DFT results

ZnMn3La4Si4B12 in C222
functional: r²SCAN
total magnetic moment: 0.00 μB/formula unit